Calculated properties

Ge7C (Pm, monoclinic) was studied in GFN1-xTB (tight binding) (remark: without LO-TO splitting), where its highest Γ-point phonon frequency equals 444 cm-1. FeS (Cmme) was studied in r²SCAN+rVV10 (remark: without LO-TO splitting), where its highest Γ-point phonon frequency equals 353 cm-1. Within Stillinger-Weber (force field), Zn5S2Te3 (R3m) (remark: without LO-TO splitting) is found to have a highest Γ-point phonon frequency of 413 cm-1. Within DFT-r2SCAN, TiCo2Al2 (I4/mmm, tetragonal) (remark: doubtful; without LO-TO splitting) is found to have a highest Γ-point phonon frequency of 342 cm-1. Al2W3O12 (Pbcn) was studied in DFT-HSE06 (remark: without LO-TO splitting), where its highest Γ-point phonon frequency equals 1080 cm-1. VMoO5 (Cm, monoclinic) was studied in MACE-MPA-0 (machine-learned potential) (remark: without LO-TO splitting), where its highest Γ-point phonon frequency equals 864 cm-1. SrSc2O4 (Ama2, orthorhombic) was studied in rigid-ion Morse (force field) (remark: without LO-TO splitting), where its highest Γ-point phonon frequency equals 835 cm-1. C8H10BrNO (P-1, triclinic) was studied in r²SCAN+rVV10 (remark: without LO-TO splitting), where its highest Γ-point phonon frequency equals 3242 cm-1. Within PET-OMat-S (machine-learned potential), ordered RhCd0.5Hg1.5 (Cmmm, orthorhombic) (-1.5% uniaxial deformation along [010]) (remark: without LO-TO splitting) is found to have a highest Γ-point phonon frequency of 154 cm-1. Within DFT-r2SCAN, CaGeF6 (Fm-3m) (remark: has imaginary modes; without LO-TO splitting) is found to have a highest Γ-point phonon frequency of 674 cm-1. Within PET-OMat-S (machine-learned potential), Y5AlN6 (Cmmm) (on the lattice of Sc5AlN6) (remark: without LO-TO splitting) is found to have a highest Γ-point phonon frequency of 729 cm-1. SiHBr3 (P63, hexagonal) (under an applied pressure of 8 GPa) was studied in PET-OMAD-S+D3(BJ) (machine-learned potential) (remark: without LO-TO splitting), where its highest Γ-point phonon frequency equals 2270 cm-1.